r²SCAN with HSE06 band edges gives substitutional C on the O site (C_O) in ZnSe₂O₅ [#60] (site 4c at 0 0.43 0.25, in equilibrium with the phases into which the crystal would decompose) (remark: further charges may be stable) a formation energy E_f of the defect with charge -2 for a Fermi level at the top of the valence band of 11.02 eV. DFT-r2SCAN predicts that Sc₂MoAl₃ [#166] has an electronic density of states at the Fermi level N(E_F) of 0.52 per eV per atom. vdW-DF gives ordered Al₀.₇₅Ga₀.₂₅O [#5] a harmonic mean of the directional hole effective masses of 1.159 mₑ. DFT-r2SCAN predicts that Cu2CdGeSe3Te [Cm] (+1% uniaxial strain along [010], other dimensions held) has a lowest zone-centre optic mode frequency (negative when imaginary) of 46.14 cm⁻¹. DFT-r2SCAN predicts that Fe2Ni5Al [I4/mmm] has a width of the energy range where the principal components of Re ε differ in sign of 0.00 eV and an avg. Im ε_inter for λ from 800 to 2500 nm of 39. DFT-r2SCAN gives the (1 1 0) facet of HfMoSi₄ [#123] (9.1 Å film) a WF of 4.17 eV. DFT-r2SCAN gives Pt₃Si [#62] a modulus of rigidity of 48.6 GPa and a Young's modulus (Y) of 136 GPa. r²SCAN+U predicts that Ra₂NiPuO₆ [#225] has a net magnetization of 0.31 T.